{"compound": "NaLiTaNbO6", "space_group": "R3", "method": "DFT-r2SCAN", "remark": "doubtful: it includes the strain energy of another functional's geometry", "formation energy from the elements [eV/atom]": -2.87}